Simulation summary

DFT-PBE run on Pd2TeS3 [P21] finished: cell volume = 228.3 Å³, number of formula units Z = 2
DFT (r2SCAN) run on LiMg6Ga [Amm2] finished: cell volume (Z = 2) = 331.5 Å³, volume per atom = 20.72 Å³